## Ce3N6Pa2Pu in C2/m
r2SCAN results
magnetic moment: 0.00 μB/atom

## YIrZn in Pnma
r2SCAN results
magnetic moment: 0.00 μB/atom

## Cu3Mn2 in I4/mmm, in the Mn2Au3 lattice
PBEsol results
magnetic moment: 1.65 μB/atom

## Al2Ni9Ta in P4/mmm
r2SCAN results
magnetic moment: 0.07 μB/atom

## STeZn2 in I-42d
r2SCAN results
magnetic moment: 0.00 μB/atom

## Co3F8K2 in C2/m
r2SCAN+U results
magnetic moment: 0.69 μB/atom

## Al4CsLiSb2Te4 in C2
optB86b-vdW results
magnetic moment: 0.00 μB/atom

## Ba6Mn5OS15 in C2221
r2SCAN results
magnetic moment: 0.00 μB/atom

## OSc2 in I41/amd
r2SCAN results
magnetic moment: 0.00 μB/atom

## Re4Fe2PtPd3 in P4mm, on the lattice of Re4Fe2PtNi3
r2SCAN results
magnetic moment: 0.41 μB/atom

## Sc5Sn4 in P63/mcm
r2SCAN results
magnetic moment: 0.00 μB/atom

## BaSrTc2O6 in P63/mmc
HSE06 results
magnetic moment: 0.00 μB/atom

## Cu4Ge4Tm3 in Immm
r2SCAN results
remark: 4f moments left out
magnetic moment: 0.00 μB/atom

## barium nickel tantalate (Ba3NiTa2O9) in P-3m1
r2SCAN0 results
remark: in its own antiferromagnetic order
magnetic moment: 0.00 μB/atom

## AgMg2AlS4 in Pmn21
HSE06+D3 results
magnetic moment: 0.00 μB/atom

## HgTi2Br6 in C2/m
r2SCAN+U+rVV10 results
magnetic moment: 0.22 μB/atom

## Co5Ir4 in I4/mmm
r2SCAN results
magnetic moment: 1.32 μB/atom

## FeO6PdTe in P42nm
r2SCAN results
magnetic moment: 0.00 μB/atom

## Co3Fe4Ni in I4/mmm
PBEsol results
magnetic moment: 2.09 μB/atom

## BaMgZn in P-62m
r2SCAN results
magnetic moment: 0.00 μB/atom

## CsF6PbPd in Imma
r2SCAN results
magnetic moment: 0.00 μB/atom

## ScCo2Zn10 in Cmcm
r2SCAN results
magnetic moment: 0.00 μB/atom

## LaCmBr3Cl3 in P-6, superlattice period 1 + 1
PBEsol+U results
magnetic moment: 0.88 μB/atom

## CuIr2O6 in P42/mnm
r2SCAN+U results
magnetic moment: 0.00 μB/atom

## Co5Pd in P-3m1, pressurized to 15 GPa
PBEsol results
magnetic moment: 1.40 μB/atom

## manganese(II) nitride (Mn3N2) in R-3c
r2SCAN results
magnetic moment: 0.00 μB/atom

## cesium hexafluoromanganate(IV) (Cs2MnF6) in P-3m1, +2% biaxial strain parallel to (0001), zero out-of-plane strain
r2SCAN results
magnetic moment: 0.33 μB/atom

## BF5Mn in C2/c
r2SCAN+U results
magnetic moment: 0.00 μB/atom

## AlMn8Sc3 in P1
r2SCAN results
magnetic moment: 0.00 μB/atom

## Lu2ReSi3 in P63/mmc
r2SCAN results
magnetic moment: 0.00 μB/atom

## C3CaMn4 in P4/mmm
PBEsol results
magnetic moment: 0.00 μB/atom

## monoclinic double perovskite NbO6Sr2Yb
HSE06 results
remark: in its own antiferromagnetic order
magnetic moment: 0.00 μB/atom